With CHGNet 0.3.0 (machine-learned potential), we obtain for SnMg3S4 (space group P4/mmm) a cell volume V (8 atoms) of 156.6 Å³.
Calculations on ordered In0.75Al0.25N (space group R-3m) with PBEsol yield a cell volume V (hexagonal axes, 24 atoms) of 274.8 Å³.
With PBE, we obtain for AlGaIn2Se6 (space group R3) a cell volume V (hexagonal axes) of 724.0 Å³ and a number of formula units Z of 3.
With r2SCAN+rVV10, we obtain for Lu2CAt2 (space group P-3m1) a cell volume V of 132.8 Å³ and a number of formula units Z of 1.
With PBE, we obtain for InSe (space group I4/mcm) a cell volume V (16 atoms) of 462.3 Å³.
Calculations on V3Ga2MgO8 (space group C2/m) with r2SCAN+U yield a cell volume V of 291.2 Å³, a number of formula units Z of 2 and a volume per atom of 10.40 Å³.
With PET-OMat-S (machine-learned potential), we obtain for VTaC (space group P3m1) a cell volume V of 37.40 Å³ and a number of atoms in the cell of 3.
With r2SCAN, we obtain for Al4GaCu3La2 (space group P-4m2) a cell volume V of 190.2 Å³ and a number of formula units Z of 1.
With r2SCAN, we obtain for Os4Sc3Pa (space group P4/mmm) a cell volume V (8 atoms) of 139.8 Å³.
Calculations on TlFeS2O8 (space group P-3) with r2SCAN yield a cell volume V of 170.5 Å³ and a number of formula units Z of 1.
With SevenNet-l3i5 (machine-learned potential), we obtain for CrTiZr2N4 (space group Imma) a cell volume V of 344.6 Å³ and a number of atoms in the cell of 32.
With PET-MAD-S 1.6+D3(BJ) (machine-learned potential), we obtain for InGaAlN3 (space group P3m1) a cell volume V of 147.3 Å³ and a number of atoms in the cell of 12.